## fluorite-type cobalt disilicide, at 15 GPa
DFT (r2SCAN) results
resistivity ρ at 300 K: 7.2 μΩ-cm
lab value: CoSi2 (fluorite, Fm-3m) at ambient pressure: resistivity = 15 μΩ cm (298 K, approximate)

## Hf3N4 (Fd-3m), temperature: 300, bands: hse06, carriers: electrons, doping: 19
strained cells' stresses (r2SCAN) results
longitudinal elastic modulus (AMSET input): 367 GPa

## Cs4KAuSn4 (I-4)
DFT (r2SCAN) results
net spin moment: 0.00 μ_B/atom

## Tm2NiPd3In2 (Pn-3m, #224)
r2SCAN, at 300 K with vibrations results
r2SCAN volume at 300 K including vibrational effects: 18.35 Å³ per atom

## CuNbS2 (P6_3mc, #186)
DFT (r2SCAN) results
D_calc: 5.56 g/cm^3
cohesive energy Ec: 4.95 eV per atom

## CsYCoSe3 (Cmcm, #63)
r2SCAN+rVV10 results
D_calc: 4.90 g/cm^3
formation energy with respect to competing phases: -10 meV atom⁻¹
cohesive energy Ec: 4.51 eV per atom

## SiH (P-3m1), sheet, 2 layers
DFT-LDA results
cleavage energy: 0.15 J/m^2

## sodium hexafluoroantimonate (Fm-3m, #225), at 1.5 GPa
DFT-LDA results
remark: doubtful
direction-averaged hole mass mh (harmonic mean): 3.860 m0

## KCaBO3 (C2/c)
hybrid DFT (HSE06) results
calculated Eg (direct): 5.24 eV

## Cr2VSiO6 (P-1, #2)
r2SCAN+U results
ΔEf: -2.48 eV per atom

## ilmenite-type manganese titanate, transition: Néel
PBE force theorem, mean field results
Néel point from molecular-field theory with force-theorem exchange constants: 230 K

## rhombohedral antimony, -2% biaxial strain in the (10-10) plane
PET-OMAD-S (machine-learned potential) results
E_strain: 5.161 meV atom⁻¹
direction-averaged in-plane stress σip (positive for tension): -1.447 GPa